{"formula": "orthorhombic terbium neptunium nitride (Tb2NpN4)", "sg": "Pbam", "xc": "r2SCAN meta-GGA", "non-4f contribution to the total magnetic moment [μB per formula unit]": 0.00}
{"formula": "monoclinic neodymium cobalt carbide (NdCoC2)", "sg": "Cc", "xc": "r2SCAN meta-GGA", "non-4f contribution to the total magnetic moment [μB per formula unit]": 0.00}